Within r2SCAN+rVV10, the platinum telluride PtTe (space group R$\bar{3}$m) is found to have a V$_{zz}$(Te) of -10.0 ×10²¹ V/m² and a Te quadrupolar asymmetry parameter η$_{Q}$ of 0.00. Conduction electrons in rubidium barium molybdenum oxide Rb$_{2}$BaMo$_{2}$O$_{8}$ (space group R$\bar{3}$m) was studied in r2SCAN+SOC, where its maximum power factor divided by relaxation time at 300 K equals 11 ×10¹⁰ W/(m K² s), its maximum power factor divided by relaxation time at 600 K equals 14 ×10¹⁰ W/(m K² s) and its maximum power factor divided by relaxation time at 900 K equals 14 ×10¹⁰ W/(m K² s).